Calculated properties

Tb2Co3P5 (#72) was studied in GGA-PBE, where its conventional cell volume equals 578.0 Å³ and its number of atoms in the cell equals 40.

YAl3Se6 (C2/c) was studied in r2SCAN+rVV10, where its unit-cell volume equals 1016 Å³ and its number of atoms in the cell equals 40.

ScPd2Ag (#123) was studied in PET-OMat-S (machine-learned potential), where its volume of the unit cell equals 66.71 Å³ and its number of atoms in the cell equals 4.

ScMgAg (#189) was studied in GGA-PBE, where its unit-cell volume equals 189.8 Å³ and its number of formula units Z equals 3.

Ge2TeSe (#160) was studied in r²SCAN, where its unit cell volume (hexagonal axes) equals 328.7 Å³ and its number of atoms in the cell equals 12.

huntite-type gadolinium ferroborate was studied in GGA-PBEsol, where its unit-cell volume (hexagonal axes) equals 597.0 Å³ and its number of atoms in the cell equals 60.

Within LDA, In2GaAs3 (#119) is found to have a unit cell volume (12 atoms) of 306.5 Å³ and a volume per atom of 25.54 Å³.

Within r²SCAN, Cu2NiSiO4 (P2/m) is found to have a cell volume (Z = 1) of 79.85 Å³.

Within SevenNet-l3i5 (machine-learned potential), Pb2SnTiO6 (#38) is found to have a cell volume of 300.3 Å³ and a number of formula units Z of 2.

Sc3S4 (#176) was studied in r²SCAN, where its volume of the conventional unit cell (Z = 2) equals 328.6 Å³.

Within r2SCANh, zircon-type dysprosium orthoarsenate is found to have a cell volume of 311.0 Å³ and a number of atoms in the cell of 24.

Within LDA, SrMgSi (#62) is found to have a conventional cell volume (12 atoms) of 286.8 Å³.

InBN2 (#187) was studied in PET-OMAD-S (machine-learned potential), where its unit cell volume (Z = 1) equals 45.91 Å³.

Within GGA-PBEsol, Li6WO6 (#148) is found to have a cell volume (hexagonal axes, 39 atoms) of 364.6 Å³.

Within r²SCAN, Pt7Ag (#225) is found to have a cell volume (32 atoms) of 493.5 Å³.

KCu2S2 (#44) was studied in rev-vdW-DF2, where its cell volume V equals 244.0 Å³ and its number of atoms in the cell equals 10.